r²SCAN+U predicts that YCoW$_2$O$_8$ (space group #3) has a nearest-neighbour bond length d(W–O) of 1.80 Å, a nearest-neighbour bond length d(Co–O) of 2.01 Å and a nearest-neighbour bond length d(Y–O) of 2.17 Å.

LDA predicts that TiTaSi$_2$ (space group #26) has a D(E) averaged from about 0.2 eV below to about 0.2 eV above E$_F$ of 0.534 states/eV per atom.

r2SCAN gives Sr$_2$RhPt$_3$Sn$_4$ (space group #115) a small-sphere absorption in water over the 400–700 nm range of 29 μm²/μm³ and a small-sphere absorption in water over the 700–1350 nm range of 5.1 μm²/μm³.

r2SCAN gives AgHgRhF$_6$ (space group #163) an Ag-site V$_{zz}$ of 3.19 ×10²¹ V/m², an EFG asymmetry parameter η at the Ag site of 0.00, a Rh-site V$_{zz}$ of -3.28 ×10²¹ V/m², an EFG asymmetry parameter η at the Rh site of 0.00, a F-site V$_{zz}$ of 12.3 ×10²¹ V/m² and an EFG asymmetry parameter η at the F site of 0.93.